Q: What does r²SCAN give for Mo5Ge3 in I4/mcm?
A: The isochoric heat capacity CV at T = 50 K is 41.6 J/(mol K), the isochoric heat capacity CV at T = 100 K is 116.0 J/(mol K), the isochoric heat capacity CV at T = 200 K is 171.2 J/(mol K), the isochoric heat capacity CV at T = 298 K is 185.6 J/(mol K), the isochoric heat capacity CV at T = 600 K is 196.0 J/(mol K) and the isochoric heat capacity CV at T = 1000 K is 198.4 J/(mol K).

Q: What does PET-OMAD-S (machine-learned potential) give for cubic Pt2Si in Fm-3m?
A: The lowest zone-center optical phonon frequency (negative if imaginary) is 161.9 1/cm, the orientation-averaged linear thermal expansion coefficient αL(300 K) is 8.058 ppm/°C, the Grüneisen coefficient at a temperature of 300 K is 2.152, the constant-pressure heat capacity (Cp) at 300 K is 69.63 J/(mol K) and the S(298.15 K) is 98.91 J/(mol K).

Task: estimate the PBEsol+DMFT result for the (001) tetragonal Ca2N2Rh surface in I4/mmm (6.1 Å film).
Answer: Sommerfeld coefficient 15.630 mJ/(mol K²)

Task: estimate the r²SCAN result for orthorhombic AlMg2Zn3 in Fmmm.
Answer: convex hull distance ΔE_hull 73 meV per atom, E_coh 1.96 eV/atom, density of states at the Fermi level 0.32 per eV per atom, γ_bare 4.56 mJ/(mol K²) and density 4.42 g/cm^3